Li2PdO2(001)/Zr3GeO8(101) by r2SCAN+rVV10 => work of separation (WoS) 1.97 J/m², minimum interfacial distance 1.86 Å, interface dipole Δ -0.922 eV
VRh3(100)/BaTe2(101) by r2SCAN+rVV10 (remark: this method failed a lab check: work of separation) => work of separation (WoS) 2.76 J/m²
Li2AgSb(110)/ZrS2(0001) by r2SCAN+rVV10 => work of separation (WoS) 0.741 J/m², minimum interfacial distance 2.39 Å, interface dipole Δ -1.19 eV
SnSe2(0001)/Cu2HgSiSe4(010) by r2SCAN+rVV10 => work of separation (WoS) 0.334 J/m², minimum interfacial distance 2.45 Å, interface dipole Δ 0.474 eV